Computed values

crystal & symmetry & case & method & result \\
\hline
V2Ni3Ru3 & Pmmm & - & DFT-r2SCAN & bulk modulus B$_0$ 268 GPa \\
Ni$_4$PtCu & Cmmm, #65 & - & DFT-r2SCAN & ⟨ε$_2$^inter⟩ (800–2500 nm) 51 \\
La$_6$AgSe$_5$ & C2/m, #12 & - & r2SCAN+rVV10 & ΔE$_f$ -1.91 eV per atom \\
Be$_3$ZnSe$_4$ & P-43m, #215 & pressure: 2.5 GPa & optB88-vdW & lowest zone-center optical phonon frequency (negative if imaginary) 102.3 cm⁻¹ \\
KMnF$_2$Cl$_2$ & P4/mmm, #123 & - & DFT-PBEsol & bulk modulus B$_0$ 50 GPa \\
LiGaSeS & I212121 & - & B3LYP & computed band gap 3.97 eV \\
Ra$_2$CuWO$_6$ & I4/mmm, #139 & - & r2SCAN+U & largest sphere-integrated spin magnetic moment 0.71 μB \\
Mg2NiIn2 & I41/amd & - & DFT-r2SCAN & per-atom electron population of the occupied Ni(3d) states 9.1; occupied Ni 3d band center relative to the Fermi level -1.66 eV; per-atom electron population of the occupied In(5s) states 1.5; occupied In 5s band center relative to the Fermi level -5.58 eV; per-atom electron population of the occupied In(5p) states 2.7; occupied In 5p band center relative to the Fermi level -2.79 eV \\
MoO$_3$ & Cmcm, #63 & - & HSE06+SOC & undoped electrical conductivity over relaxation time along the a axis at 600 K 0.00083 ×10¹⁸ per Ω m s; undoped electrical conductivity over relaxation time along the a axis at 900 K 0.045 ×10¹⁸ per Ω m s; intrinsic σ/τ along b at 600 K 3.3e-07 ×10¹⁸ per Ω m s; intrinsic σ/τ along b at 900 K 1.3e-05 ×10¹⁸ per Ω m s; relaxation-time-normalized electrical conductivity of the undoped crystal parallel to the c axis at 600 K 0.00069 ×10¹⁸ per Ω m s; relaxation-time-normalized electrical conductivity of the undoped crystal parallel to the c axis at 900 K 0.037 ×10¹⁸ per Ω m s \\
CaMgBr$_4$ & C2/m, #12 & - & DFT-HSE06 & computed single-layer band gap 5.83 eV \\
Mn$_3$YBa$_4$O$_{12}$ & #166 & T = 300 K & r2SCAN+U & lattice thermal conductivity along the a axis 2.0 W/(m K); lattice thermal conductivity κ$_l$ in the b direction 2.0 W/(m K); c-axis phonon thermal conductivity k$_{ph}$ 2.0 W/(m K) \\
Hf7Te2S & R-3m & - & r2SCAN with the coupling to phonons & electronic specific heat coefficient γ calculated with r2SCAN 15.32 mJ/(mol K²) \\